- Bi$_3$O$_2$F$_5$ in Pnma, #62: r²SCAN shifted to the HSE06 gap + SOC E$_{onset}$ (direct absorption, α = 1/μm) 4.47 eV, computed energy difference ΔE (absorption onset minus band gap) 0.24 eV, E$_{onset}$ (direct absorption, α = 10/μm) 4.91 eV, absorption coefficient at 589 nm from direct transitions 0.00 per μm, ideal solar cell efficiency for a 0.5 μm thick absorber with direct absorption only 0.0 %
- La$_2$CoIr$_3$Ge$_4$ in P$\bar{4}$m2, #115: DFT-r2SCAN zz component of the La electric-field-gradient tensor in its principal axis system 4.29 ×10²¹ V/m², asymmetry parameter η of the La EFG tensor 0.55, magnitude of the La quadrupole coupling constant 21.4 MHz, highest NQR transition frequency for La 4.44 MHz, zz component of the Co electric-field-gradient tensor in its principal axis system -1.98 ×10²¹ V/m², asymmetry parameter η of the Co EFG tensor 0.00
- YTiIr$_2$ in Fm$\bar{3}$m, #225: DFT-r2SCAN absolute local spin moment on Ir including SOC 0.00 μ_B, total spin moment (SOC included) 0.00 μB per formula unit
- La3Ge3Br2 in C2/m: r²SCAN+rVV10 unscreened plasma energy of the conduction electrons 1.84 eV, unscreened plasma energy (minimum over polarisation directions) 0.73 eV, ħω of the lowest plasmon 11.49 eV, solar absorptance α$_s$ (opaque) 62 %, fraction of daylight transmitted by a 10-nm-thick film 38 %, spectral width of the hyperbolic regime 0.00 eV
- Mg$_2$VPd$_9$ in P4/mmm, #123: DFT-r2SCAN DOS at the Fermi level 0.84 per eV per atom
- LiBi(BO$_3$)$_2$ in R$\bar{3}$, #148: r²SCAN shifted to the HSE06 gap E$_{onset}$ (direct absorption, α = 1/μm) 3.52 eV, computed energy difference ΔE (absorption onset minus band gap) 0.34 eV, E$_{onset}$ (direct absorption, α = 10/μm) 3.77 eV, absorption coefficient at 589 nm from direct transitions 0.00 per μm, ideal solar cell efficiency for a 0.5 μm thick absorber with direct absorption only 1.0 %
- Y$_4$CrOS$_6$ in Pmn2$_1$, #31, (010) slab, top layer 2 S, then Y and YO, from the bulk band edges: DFT-HSE06 surface ionization potential 5.39 eV
- ZrBrCl in R3m, #160, 2D sheet, 1L: DFT-r2SCAN (remark: doubtful) CBM depth below vacuum 3.05 eV
- Gd$_2$MgGe$_2$ in P4/mbm, #127: DFT-r2SCAN optical dielectric constant (real part, 633 nm) 11, imaginary part of the dielectric constant at a wavelength of 633 nm 17
- SnMoSe4 in P2/m: r²SCAN+rVV10 N(E) within ~0.2 eV of E$_F$ 0.515 states/eV per atom
- BaSrBiTaO$_6$ in Cm, #8: r²SCAN+rVV10 formation energy per atom -2.82 eV atom⁻¹
- orthorhombic Ga2Se3 in Imm2, at 300 K: r²SCAN+rVV10 median v$_g$ of heat-carrying phonons along the κ$_{max}$ direction 1.6 km/s, median phonon scattering time for heat-carrying modes in the direction of best heat conduction 18 ps
- CaLa2Co9 in R-3m: DFT-r2SCAN average volume per atom 15.5 A^3/atom
- Ba$_{0.938}$Ru$_{0.062}$O in Fm$\bar{3}$m, #225, random substitutional alloy: DFT-r2SCAN average Ba–O bond length 2.77 Å, average Ru–O bond length 2.57 Å
- C8H14N2O7 in P-1: r²SCAN+rVV10 effective hole mass along a direction 5° from the a axis 2.0 m_e, hole effective mass at 5° from the normal to the ac plane 8.4 m_e
- YGe3 in I4/mmm: SCAN N(E) within ~0.4 eV of E$_F$ 0.407 states/eV per atom
- Co$_6$AlGe in P4/mmm, #123: DFT-r2SCAN mass per unit volume 8.34 g/cm^3, atomisation energy per atom 4.59 eV atom⁻¹, electronic density of states at the Fermi level N(E$_F$) 0.38 per eV per atom
- RbCdAuSe$_2$ in Cmme, #67: r²SCAN+rVV10 average atomic basin volume of rubidium from Bader analysis 29.0 Å³, average atomic basin volume of cadmium from Bader analysis 19.3 Å³, average atomic basin volume of gold from Bader analysis 27.6 Å³, average atomic basin volume of selenium from Bader analysis 33.3 Å³
- Rh2Ni3 in Immm: DFT-PBEsol N(E) within ~0.2 eV of E$_F$ 1.937 states/eV per atom, spin polarization near E$_F$ -0.45 %, largest atomic spin magnetic moment 0.200 μ_B
- IrSbSe in Pca21, holes: HSE06 + SOC largest ratio of power factor to scattering time at room temperature 30 ×10¹⁰ W/(m K² s), largest ratio of power factor to scattering time at 600 K 57 ×10¹⁰ W/(m K² s), largest ratio of power factor to scattering time at 900 K 69 ×10¹⁰ W/(m K² s)
- CuSnSbSe$_3$ in P2$_1$/m, #11: r²SCAN + SOC (remark: The undoped crystal's own electrons and holes change the coefficient by 10 μV/K or more up to 10¹⁹ per cm³ at 600 K and up to 10²⁰ at 900 K, and the second set's often at heavier doping and lower temperature too. Those values, of which some even have their sign reversed, hang on the gap, and on giving electrons and holes the same relaxation time. r2SCAN usually makes a gap too narrow. HSE06 gives these bands a gap of 0.66 eV) intrinsic S(300 K) along the σ$_{max}$ axis 431 μV K⁻¹, intrinsic S(600 K) along the σ$_{max}$ axis 215 μV K⁻¹, intrinsic S(900 K) along the σ$_{max}$ axis 119 μV K⁻¹, Seebeck coefficient S of the undoped material at room temperature along the axis of second-highest conductivity -462 μV K⁻¹, Seebeck coefficient S of the undoped material at 600 K along the axis of second-highest conductivity -270 μV K⁻¹, Seebeck coefficient S of the undoped material at 900 K along the axis of second-highest conductivity -206 μV K⁻¹
- MgZn$_2$O$_3$ in Imm2, #44: r²SCAN+rVV10 average volume per atom 11.7 A^3/atom
- LaCuAs in P63/mmc, on the lattice of LaAgAs: DFT-HSE06 N(E) within ~0.2 eV of E$_F$ 0.772 states/eV per atom
- Fe$_4$Co in Cmmm, #65: DFT-r2SCAN bulk modulus B$_0$ 190 GPa